molybdenum was studied in SCAN, where its volume of the conventional unit cell (2 atoms) equals 31.12 Å³.
Within r²SCAN, RhPt3 [Pmmn] (remark: doubtful) is found to have a unit cell volume (Z = 2) of 121.0 Å³.
Within PET-OMAD-S (machine-learned potential), YSc2In2N5 [R-3m] is found to have a cell volume V (hexagonal axes, 30 atoms) of 369.9 Å³.
Within r²SCAN, La2Fe11Ir6 [R-3m] is found to have a volume of the unit cell (hexagonal axes, Z = 3) of 887.5 Å³ and a volume per atom of 15.57 Å³.
Within MACE-MPA-0 (machine-learned potential), EuFCl [P4/nmm] is found to have a cell volume (Z = 2) of 114.5 Å³.
Within PET-MAD-S 1.6 (machine-learned potential), TaMo2N3 [R32] is found to have a volume of the conventional unit cell (hexagonal axes) of 186.1 Å³, a number of atoms in the cell of 18 and a volume per atom of 10.34 Å³.
Sc4SeTe5 [R-3m] was studied in LDA, where its unit-cell volume (hexagonal axes) equals 799.0 Å³ and its number of formula units Z equals 3.
Within PBEsol, InAl5As4P2 [P3m1] is found to have a unit-cell volume (Z = 1) of 274.6 Å³.
Mo3ZrS6Te2 [Imm2] was studied in r2SCAN+D3(BJ), where its cell volume equals 499.2 Å³ and its number of formula units Z equals 2.
Within r2SCAN+SOC, YPdZnGe2 [I-4m2] is found to have a volume of the unit cell (10 atoms) of 179.6 Å³.
Within PBEsol+D3(BJ), BaAg2As2 [I4/mmm] is found to have a unit cell volume (10 atoms) of 216.4 Å³.
Within r2SCAN+rVV10, Ra2SbI [R-3m] is found to have a unit cell volume (hexagonal axes) of 591.0 Å³ and a number of atoms in the cell of 12.
Zr2P2TeSe [Imm2] was studied in HSE06, where its unit cell volume (12 atoms) equals 241.4 Å³.
Mg(OH)F [Pnma] was studied in r²SCAN, where its volume of the conventional unit cell (16 atoms) equals 143.7 Å³.
Within PET-OMat-S (machine-learned potential), SiTa [I-4m2] is found to have a unit cell volume (4 atoms) of 67.31 Å³.
Within r²SCAN, MnTiO4 [Cmmm] is found to have a unit cell volume of 117.7 Å³ and a number of formula units Z of 2.
chalcopyrite CdSiAs2 [I-42d] was studied in r2SCAN+D3, where its unit cell volume equals 377.0 Å³ and its number of atoms in the cell equals 16.
germanium phosphide [P-3m1] was studied in LDA, where its cell volume (Z = 2) equals 75.31 Å³.
SrFeTeO6 [C2] was studied in r²SCAN, where its unit cell volume equals 246.1 Å³ and its number of formula units Z equals 2.
Sr3UO6 [P21/c] was studied in r²SCAN, where its conventional cell volume (Z = 2) equals 323.2 Å³ and its volume per atom equals 16.16 Å³.
Within r²SCAN, LiCaAs [P4/nmm] is found to have a unit cell volume (Z = 2) of 124.2 Å³ and a volume per atom of 20.70 Å³.
Ga7N3Sb3As [P1] was studied in r²SCAN, where its unit cell volume equals 265.8 Å³ and its number of atoms in the cell equals 14.
Within r²SCAN, Mn4GaSn3 [R3] is found to have a cell volume V (hexagonal axes) of 433.8 Å³ and a number of formula units Z of 3.
Within r²SCAN, CaMgZn2Cd [I-4m2] is found to have a unit cell volume of 217.4 Å³ and a number of atoms in the cell of 10.